r²SCAN predicts that Zr3Ni4Ge2Si2 (Immm) has a ΔE$_{hull}$ of 0.0 meV per atom, an energy of cohesion of 5.66 eV/atom, a DOS at the Fermi level of 0.19 per eV per atom, an unrenormalised electronic heat capacity coefficient of 5.0 mJ/(mol K²) and a density ρ of 7.38 g/cm3. r²SCAN gives Nb$_{5}$CrRu$_{10}$B$_{4}$ (P4/m) a ΔE$_{hull}$ of 0.0 meV per atom, an energy of cohesion of 6.64 eV/atom, a DOS at the Fermi level of 0.30 per eV per atom, an unrenormalised electronic heat capacity coefficient of 14.4 mJ/(mol K²) and a density ρ of 10.03 g/cm3. r²SCAN predicts that Sc$_{2}$MgPd (P4/mmm) has a ΔE$_{hull}$ of 31 meV per atom, an energy of cohesion of 3.94 eV/atom, a DOS at the Fermi level of 0.59 per eV per atom, an unrenormalised electronic heat capacity coefficient of 5.56 mJ/(mol K²) and a density ρ of 4.47 g/cm3. r²SCAN predicts that Mg3ZnGa4 (C2/m) has a ΔE$_{hull}$ of 104 meV per atom, an energy of cohesion of 2.30 eV/atom, a DOS at the Fermi level of 0.33 per eV per atom, an unrenormalised electronic heat capacity coefficient of 6.24 mJ/(mol K²) and a density ρ of 4.63 g/cm3.